Simulation summary

CSi3 [Cmcm] / mTASK / calculated band gap: 0.0 eV
C15 TaCr2 / PET-OMat-S (machine-learned potential) / lowest q = 0 optical phonon frequency ν_opt (minus sign if imaginary): 152.4 cm⁻¹
WRh3 [I4/mmm], at 5 GPa / MACE-MPA-0 (machine-learned potential) / lowest q = 0 optical phonon frequency ν_opt (minus sign if imaginary): 102.8 cm⁻¹
Sc2FeGe2 [C2/m] / DFT-r2SCAN / total magnetic moment per atom: 0.0 μB per atom
ThCN [C2/m] / DFT-r2SCAN / mass density: 8.42 g/cm^3 / decomposition energy ΔE_d (compound minus competing phases): 30 meV atom⁻¹ / cohesive energy: 7.26 eV/atom
Pd3PtAu6 [P21/m] / DFT-r2SCAN / Pd 4d partial density of states at the Fermi level per eV per Pd atom: 0.40 / Pt 5d partial density of states at the Fermi level per eV per Pt atom: 0.74 / Au 5d partial density of states at the Fermi level per eV per Au atom: 0.13
defect chalcopyrite ZnGa2Te4, electrons / HSE06+SOC / maximum power factor divided by relaxation time at 300 K with a Seebeck coefficient magnitude of at least 100 μV/K: 8.8 ×10¹⁰ W/(m K² s) / maximum power factor divided by relaxation time at 600 K with a Seebeck coefficient magnitude of at least 100 μV/K: 34 ×10¹⁰ W/(m K² s)
YSe [Pm-3m] / DFT-r2SCAN / D(E) averaged from about 0.2 eV below to about 0.2 eV above E_F: 0.938 states/eV per atom / ⟨v_F⟩: 3.908 10⁵ m/s